Crystal	Space group	Functional	Result
Na2Pd3In	R-3m	r2SCAN	D_calc 6.93 g cm⁻³; energy above the lowest-energy combination of other phases -38 meV atom⁻¹; energy of cohesion 3.18 eV per atom; DOS at the Fermi level 0.34 per eV per atom
TiV2O4	Imma	r²SCAN+U	D_calc 4.57 g cm⁻³
CN2S2Cl2	C2/m	r²SCAN+D4	D_calc 1.89 g cm⁻³
K2Fe2O5	C2/m	r2SCAN	D_calc 3.62 g cm⁻³; energy of cohesion 4.41 eV per atom
NaLiTe	F-43m	r²SCAN+rVV10	D_calc 3.16 g cm⁻³; energy above the lowest-energy combination of other phases 70 meV atom⁻¹; energy of cohesion 2.85 eV per atom
NbNi6Sb	Pmm2	r2SCAN	D_calc 9.59 g cm⁻³; energy above the lowest-energy combination of other phases 58 meV atom⁻¹; energy of cohesion 4.76 eV per atom; DOS at the Fermi level 0.68 per eV per atom
Au4Sn5	R3m	r²SCAN+rVV10	D_calc 10.94 g cm⁻³; energy above the lowest-energy combination of other phases 32 meV atom⁻¹; energy of cohesion 3.71 eV per atom; DOS at the Fermi level 0.42 per eV per atom
ThCoSi	Cmcm	PBE	D_calc 9.22 g cm⁻³; energy above the lowest-energy combination of other phases 10 meV atom⁻¹; energy of cohesion 5.98 eV per atom; DOS at the Fermi level 1.14 per eV per atom
I-Cu2MoS4	I-42m	r²SCAN+rVV10	D_calc 4.02 g cm⁻³; energy above the lowest-energy combination of other phases 64 meV atom⁻¹; energy of cohesion 4.32 eV per atom